Calculated properties

According to r2SCAN+rVV10 with HSE06 band edges, the point defect V$_{\mathrm{S}}$ in ordered W$_{0.5}$Mo$_{0.5}$S$_2$ (#38) (4d site at (0, 0.12, 0.33), at the chemical potential limit giving the lowest defect formation energy) has an energy of defect formation with the Fermi level at the gap centre of 1.76 eV.
According to r²SCAN, Mg$_3$NiPd$_2$ (#123) has a mean Bader charge on magnesium atoms of 1.57 e, a mean Bader charge on nickel atoms of -1.57 e and a mean Bader charge on palladium atoms of -1.58 e.